Simulation summary

DFT-PBEsol predicts that a substitutional lithium impurity at the niobium site in L21 NbRu₂Al (with 12.5% lithium) has an electronic DOS in a window of about ±0.4 eV centered on the Fermi energy of 0.446 states/eV per atom.
r²SCAN + SOC predicts that cubic Ba₃Zn₅Sc₂O₁₁ (space group No. 216) has a ΔSO of 0.009 eV, an energy separation of the spin-split valence bands of 0.00 meV and a magnitude of the conduction-band spin splitting of 0.00 meV.
DFT (r2SCAN) predicts that monoclinic HfB₂O₅ (space group No. 14) has an electron DOS mass mde of 2.8 mₑ, an effective DOS Nc (T = 300 K) of 1.2e+20 per cm³, an energy separation to the next conduction band of 0.03 eV, an effective mass of holes of 4.6 mₑ, a hole density-of-states effective mass of 6.3 mₑ and an effective density of states at the valence band edge at 300 K of 3.9e+20 per cm³.
r²SCAN+U+rVV10 gives monoclinic Fe₂SnCl₈ (space group No. 12) a main component Vzz of the EFG tensor at Fe of -4.76 ×10²¹ V/m², an asymmetry parameter of the electric field gradient at Fe of 0.25, a main component Vzz of the EFG tensor at Sn of -3.90 ×10²¹ V/m² and an asymmetry parameter of the electric field gradient at Sn of 0.93.
DFT (r2SCAN) predicts that tetragonal SrMg₃Ir (space group No. 129) has an absorptive part of the interband relative permittivity at 0.5 eV of 8.1, an absorptive part of the interband relative permittivity at 0.75 eV of 8.8, an absorptive part of the interband relative permittivity at 1 eV of 7.7, an absorptive part of the interband relative permittivity at 1.25 eV of 5.6, an absorptive part of the interband relative permittivity at 1.5 eV of 5.1 and an absorptive part of the interband relative permittivity at 2 eV of 13.
r²SCAN + SOC predicts that p-type carriers in monoclinic Ag₂Ga₂Te₃S (space group No. 5) (remark: The undoped crystal's own electrons and holes change the coefficient by 10 μV/K or more up to 10¹⁸ per cm³ at 900 K, and the second set's often at heavier doping and lower temperature too. Those values hang on the gap, and on giving electrons and holes the same relaxation time. r2SCAN usually makes a gap too narrow. HSE06 gives these bands a gap of 1.32 eV) has a (S²σ/τ)_max at T = 300 K subject to abs(S) ≥ 100 μV/K of 4.7 ×10¹⁰ W/(m K² s).
hybrid DFT (HSE06) predicts that a substitutional nickel impurity at the platinum site in rhombohedral platinum monoboride (space group No. 166) (1 out of 14) has an energy of substitution of 0.4 eV.
DFT (r2SCAN) gives orthorhombic Hf₂Ir₅Sn (space group No. 55) an asymmetry parameter of the electric field gradient at Hf of 0.35, a main component Vzz of the EFG tensor at Sn of -5.69 ×10²¹ V/m² and an asymmetry parameter of the electric field gradient at Sn of 0.97.
DFT (r2SCAN) gives tetragonal ScRuRh₂B (space group No. 123) an electronic DOS at the Fermi energy of 0.45 per eV per atom.
r²SCAN + SOC gives n-type conduction in tetragonal ZrTi₂Ni₄Sb₄ (space group No. 121) (remark: The undoped crystal's own electrons and holes change the coefficient by 10 μV/K or more up to 10¹⁸ per cm³ at 600 K and up to 10¹⁹ at 900 K, and the second set's often at heavier doping and lower temperature too. Those values hang on the gap, and on giving electrons and holes the same relaxation time. HSE06 gives these bands a gap of 0.92 eV) a peak τ-scaled power factor σS²/τ at 300 K of 12 ×10¹⁰ W/(m K² s), a peak τ-scaled power factor σS²/τ at 600 K of 34 ×10¹⁰ W/(m K² s) and a peak τ-scaled power factor σS²/τ at 900 K of 55 ×10¹⁰ W/(m K² s).
r²SCAN+U+rVV10 predicts that Li2TlMnCl6 (space group P-1) has a main component Vzz of the EFG tensor at Mn of -4.03 ×10²¹ V/m², an asymmetry parameter of the electric field gradient at Mn of 0.02, a magnitude of CQ(Mn) of 32.2 MHz and a highest Mn NQR frequency of 9.65 MHz.
DFT (r2SCAN) predicts that tetragonal V₅FeRu₄ (space group No. 123) has a reflectance at a wavelength of 450 nm of 63 %, a reflectance at a wavelength of 550 nm of 56 %, a reflectance at a wavelength of 633 nm of 58 % and a reflectance at a wavelength of 650 nm of 58 %.
DFT (r2SCAN) predicts that cubic LiVFeSi (space group No. 216) has a ΔE(VB1–VB2) of 0.00 eV.
DFT (r2SCAN) predicts that Zr3Pt12Al (space group P4/mmm) has a nearest-neighbour Pt–Al distance of 2.76 Å, a Pt–Pt nearest-neighbor distance of 2.76 Å and a nearest-neighbour Zr–Pt distance of 2.81 Å.
DFT (r2SCAN) predicts that tetragonal Sc₄RuPd₃ (space group No. 123) has a bulk resistivity times mean free path along the axis where the product is largest of 13.5 ×10⁻¹⁶ Ω m².
DFT-PBEsol gives a (110) slab of cubic Ba₃AgN (space group No. 221) an E_surf of 0.2 J m⁻².
r²SCAN+rVV10 gives amorphous In65Al35 oxide (remark: a learned potential made the glass) a gravimetric density of 5.775 g/cm^3, a Young's modulus (Y) of 119.306 GPa, an average cation CN of 5.254, an avg. bond length of 2.048 Å and a formation energy E_f of -2.277 eV/atom.
r²SCAN+rVV10 gives monoclinic SmBe₂ScS₅ (space group No. 8) a volumetric mass density of 3.78 g/cm^3 and an energy above the convex hull of competing phases of 108 meV/atom.
DFT (r2SCAN) gives hexagonal ZrRhSi (space group No. 189) an unscreened Drude ħω_p of 2.70 eV, a smallest principal value of unscreened ħω_p of 2.25 eV, an energy of the lowest plasmon mode of 18.72 eV, a solar absorptance at zero transmittance of 47 %, a luminous transmittance of a 10 nm thick film of 20 % and a width of the photon-energy range with hyperbolic dispersion of 0.00 eV.
r²SCAN+rVV10 gives N₄₆Si₄₆H₈ glass (2.984 g/cm3) (remark: a learned potential made the glass; this method failed its lab check; its conductivities tend to be low) a thermal conductivity (Allen-Feldman, 100 K) of 0.480 W m-1 K-1, a thermal conductivity (Allen-Feldman, 150 K) of 0.765 W m-1 K-1, a thermal conductivity (Allen-Feldman, 200 K) of 0.980 W m-1 K-1, a thermal conductivity (Allen-Feldman, 250 K) of 1.14 W m-1 K-1, a thermal conductivity (Allen-Feldman, 400 K) of 1.41 W m-1 K-1 and a thermal conductivity (Allen-Feldman, 500 K) of 1.50 W m-1 K-1.
DFT (r2SCAN) gives CaLaIrGa (space group Amm2) a modulus of rigidity of 26.1 GPa, a Young's modulus (Y) of 68.5 GPa, a transverse contraction ratio of 0.31, a volumetric mass density of 7.36 g/cm^3, a bulk modulus of 60.6 GPa and a universal elastic anisotropy (AU) of 0.23.
DFT-PBEsol gives a neutral lithium interstitial in hexagonal Y₃CuSiSe₇ (space group No. 173) (supercell of 24 atoms) a theoretical maximum gap around the Fermi energy of 1.282 eV and a theoretical E_gap (HOMO-LUMO) of 0.000 eV.
r²SCAN+U gives monoclinic LiFe(SO₄)(OH) (space group No. 14) a main component Vzz of the EFG tensor at H of 3.70 ×10²¹ V/m², an asymmetry parameter of the electric field gradient at H of 0.01, a magnitude of CQ(H) of 0.256 MHz, a highest H NQR frequency of 0.193 MHz, a main component Vzz of the EFG tensor at S of 1.03 ×10²¹ V/m² and an asymmetry parameter of the electric field gradient at S of 0.57.
DFT (r2SCAN) gives orthorhombic Co₁₃Ga₃ (space group No. 38) a partial DOS of Co 3d states at EF per eV and Co atom of 0.45, a partial DOS of Ga 4s states at EF per eV and Ga atom of 0.041 and a partial DOS of Ga 4p states at EF per eV and Ga atom of 0.22.
hybrid DFT (HSE06) predicts that trigonal Li₂NpN₂ (space group No. 164) has a theoretical minimum direct band gap of 2.44 eV.
r²SCAN+rVV10 gives monoclinic Na₂CeSb₂S₆ (space group No. 12) an electron DOS mass mde of 36 mₑ, an effective DOS Nc (T = 300 K) of 5.5e+21 per cm³, an energy separation to the next conduction band of 0.07 eV, an effective mass of holes of 0.99 mₑ, a hole density-of-states effective mass of 3.1 mₑ and an effective density of states at the valence band edge at 300 K of 1.4e+20 per cm³.
r²SCAN+rVV10 predicts that hexagonal LaGa₂(101̄1) on top of cubic Th(110) has an ideal work of separation (W_sep) of 1.74 J m⁻², a shortest interatomic distance across the interface of 2.98 Å and a CPD of 0.512 eV.
r²SCAN+rVV10 predicts that monoclinic BaAgScSe₃ (space group No. 11) has an energy above hull (E_hull) of 0.0 meV/atom, a cohesive energy of 4.64 eV/atom and a volumetric mass density of 5.71 g/cm^3.
DFT (r2SCAN) gives orthorhombic SrTb₂O₄ (space group No. 62) an averaged Sr self-IFC of 113 N/m, an averaged Tb self-IFC of 245 N/m and an averaged O self-IFC of 143 N/m.
r²SCAN+rVV10 predicts that rhombohedral BiFeO₃(112̄0) on top of tetragonal InGaP₂(112) [zincblende (110)] has a shortest interatomic distance across the interface of 1.86 Å.
r²SCAN+rVV10 predicts that Mg18GeSe13S6 (space group R-3) has a volumetric mass density of 3.87 g/cm^3, an energy above the convex hull of competing phases of 30 meV/atom and a cohesive energy of 3.83 eV/atom.
DFT (r2SCAN) gives SrSc2O2 (space group I4/mmm) a volumetric mass density of 3.41 g/cm^3, an energy above the convex hull of competing phases of 101 meV/atom, a cohesive energy of 5.58 eV/atom and a DOS at EF of 0.46 per eV per atom.